1. Ga$_{3}$Ge (C2/m): LDA conventional cell volume (16 atoms) 282.5 Å³
2. ThCo$_{2}$B$_{2}$ (Fddd): r²SCAN volume of the unit cell 502.0 Å³, number of atoms in the cell 40
3. BaSrLiReO$_{6}$ (F-43m): LDA unit cell volume (40 atoms) 485.5 Å³, volume per atom 12.14 Å³
4. TaV$_{2}$Ni$_{6}$Mg$_{3}$ (Cmmm): r²SCAN volume of the unit cell 312.7 Å³, number of atoms in the cell 24